First-principles data

Ca3Ni4B4N3 (I4/mmm)
functional: DFT (r2SCAN)
spectral width of the hyperbolic region: 0.20 eV
chroma √(a*² + b*²): 7
CIE 1976 lightness (L*): 74
a*: -2
CIELAB b*: 7
minimum plasma energy over polarizations: 1.51 eV